First-principles data

CdI2-type vanadium ditelluride (VTe2), -0.5% uniaxial strain along [0001] | PBEsol+DMFT | electronic heat capacity coefficient 15.270 mJ/(mol K²)
Hf3Cu4Ga2 (C2/m) | r2SCAN | E_hull 54 meV atom⁻¹ | cohesive energy E_c 4.80 eV/atom | electronic density of states at the Fermi level N(E_F) 0.52 per eV per atom | unenhanced Sommerfeld coefficient γ 11.07 mJ/(mol K²) | density 10.91 g/cm3 | energy of formation including the spin-orbit interaction -0.316 eV/atom
GeSi2 (C2/m) | PBEsol | frequency of the lowest Γ-point optical mode (negative values denote imaginary frequencies) 99.51 cm-1 | direction-averaged CLTE at 300 K 3.037 ppm/K | average Grüneisen parameter at 300 K 0.466 | heat capacity at 300 K under constant pressure 63.09 J/(mol K) | entropy at 298.15 K 72.06 J/(mol K)
Mo-Ti-Al amorphous alloy (26 at.% Ti and 13 at.% Al, balance Mo) | r2SCAN (remark: a learned potential made the glass; some cells are partly ordered) | S_vib(300 K) 3.73 k_B per atom | ZPVE 35.3 meV atom⁻¹
Ti2FeIr2NiAl2 (P-4m2) | PBEsol+DMFT | electronic heat capacity coefficient 12.816 mJ/(mol K²)
Mn3RhPt12 (P4/mmm) | r2SCAN | E_hull 10 meV atom⁻¹ | cohesive energy E_c 5.59 eV/atom | electronic density of states at the Fermi level N(E_F) 0.84 per eV per atom | unenhanced Sommerfeld coefficient γ 31.8 mJ/(mol K²) | density 18.08 g/cm3 | energy of formation including the spin-orbit interaction -0.371 eV/atom
Ba2MgIn6 (P-3m1) | r2SCAN | E_hull 59 meV atom⁻¹ | cohesive energy E_c 2.71 eV/atom | electronic density of states at the Fermi level N(E_F) 0.44 per eV per atom | unenhanced Sommerfeld coefficient γ 9.45 mJ/(mol K²) | density 6.12 g/cm3
MgNi4O8 (R-3m) | harmonic phonons (r2SCAN+U, with PBEsol+U's Born charges) | ω_upper/ω_lower of the lowest-lying phonon gap (r2SCAN+U, 1 if none) 1 | phonon zero-point energy E_ZP from r2SCAN with a Hubbard U correction 82.2 meV atom⁻¹ | vibrational entropy at 298 K (r2SCAN+U) 172 J/(mol K) | C_V at 298 K (harmonic, r²SCAN+U) 221 J/(mol K)